DFT results

According to r2SCAN, RuIr [P4/mmm] (on the lattice of NbIr) has an incompressibility of 168 GPa.
According to r2SCAN+U, CrO(AsO4) [Cc] has a calculated minimum direct energy gap of 1.94 eV.
At the PET-OMat-S+D3(BJ) (machine-learned potential) level, Al3PAs2 [P3m1] shows an enthalpy of formation of -0.5 eV/atom.
According to r2SCAN+D3(BJ), a two-dimensional crystal of SnSSe (180°-twisted bilayer, Se-on-Se stacking) has an interlayer binding energy of the bilayer of 0.277 J/m^2.
At the r2SCAN+rVV10 level, Rh2IrPt4Cu2 [Immm] shows a calculated energy band gap of 0.0 eV.
At the r2SCAN+rVV10 level, Li$_2$TcI$_6$ [R$\bar{3}$] shows a largest site-resolved magnetic moment of 2.34 μB, a saturation magnetisation μ_0M_s of 0.00 T and an energy change from FM to the most stable non-FM ordering of -11 meV per magnetic atom.
According to r2SCAN, LuTaN [P4/nmm] has an enthalpy of formation of -1.2 eV/atom.
At the r2SCAN, for the best-conducting or the mean polarisation level, CaCdIn$_4$Sn$_2$ [P4/mmm] shows a lowest plasmon energy ħω_p (highest-conductivity or averaged polarization) of 11.35 eV.
According to r2SCAN+rVV10, Ba$_2$Zn$_3$P$_2$O$_2$ [I4/mmm] has a net magnetization of 0.0 Bohr magnetons per atom.
At the r2SCAN+D4 level, AsF$_5$ [P6$_3$/mmc] shows an enthalpy of formation of -2.2 eV/atom.
According to r2SCAN, YPd2 [Imma] has a mass density of 8.45 g/cc, a ΔE vs. competing phases of 116 meV atom⁻¹, an atomization energy per atom of 4.90 eV/atom and an electronic DOS g(E$_F$) of 0.49 per eV per atom.
According to r2SCAN+U, CoCrVO$_5$ [C2/c] has a largest site-resolved magnetic moment of 2.58 μB, a saturation magnetisation μ_0M_s of 0.00 T and an energy change from FM to the most stable non-FM ordering of -19 meV per magnetic atom.
According to r2SCAN, rock-salt HfC [Fm$\bar{3}$m] has a ρ(300 K) of 13 μΩ-cm. In the lab, it shows a resistivity of 37 μΩ cm (cubic (A1)).
At the r2SCAN+U level, Li$_{10}$Ni$_2$Mn$_3$O$_{15}$ [C2/m] shows a mass density of 4.05 g/cc and a ΔE vs. competing phases of 1 meV atom⁻¹.
At the G0W0 with the Bethe-Salpeter equation (from r2SCAN) level, elpasolite Cs$_2$AgBiCl$_6$ shows a G0W0-BSE energy of the first direct exciton of 3.86 eV and a calculated binding energy of the exciton associated with the optical gap of 0.64 eV.
According to SCAN, AlB2-type ZrB$_2$ (remark: doubtful: it includes the strain energy of another functional's geometry) has an enthalpy of formation of -1.1 eV/atom. When ZrB2 (P6/mmm) is measured, the formation enthalpy is -322.6 kJ/mol (C32, 298 K).